compound; functional; magnetic moment per formula unit [μB]
cubic CsSnBr3; r2SCAN meta-GGA; 0.00